Formula, Space group, Case, Theory, Result
Ta2Ru, I4/mmm, "(001) surface, 4.8 Å film", PBEsol+DMFT, γel 7.125 mJ/(mol K²)
Li3Cu4CrO8, C2/m, -, r2SCAN+U, E_above_hull 92 meV atom⁻¹; D(EF) 0.21 per eV per atom; bare electronic specific heat coefficient γ 8.0 mJ/(mol K²); density ρ 5.17 g/cm³
rhombohedral TiVC (11-20) surface, R3m, t_film = 4.5 Å, PBEsol+DMFT, γel 8.352 mJ/(mol K²)
tetragonal Mg2RhAu4, I4/mmm, -, PBEsol+DMFT, γel 5.537 mJ/(mol K²)
RuIr6Ag3, P3m1, -, PBEsol+DMFT, γel 20.49 mJ/(mol K²)
rhombohedral Ti2Ir3Al2, R-3m, -, r²SCAN, E_above_hull 75 meV atom⁻¹; cohesive energy Ec 6.37 eV atom⁻¹; D(EF) 0.40 per eV per atom; bare electronic specific heat coefficient γ 6.58 mJ/(mol K²); density ρ 11.08 g/cm³; heat of formation with spin-orbit effects included -0.944 eV atom⁻¹
Rh4Zn2GaSi, P4/mmm, -, r²SCAN, E_above_hull 0.0 meV atom⁻¹; cohesive energy Ec 4.74 eV atom⁻¹; D(EF) 0.17 per eV per atom; bare electronic specific heat coefficient γ 3.28 mJ/(mol K²); density ρ 10.19 g/cm³
tetragonal MgNiGa, I4mm, -, PBEsol+DMFT, γel 2.745 mJ/(mol K²)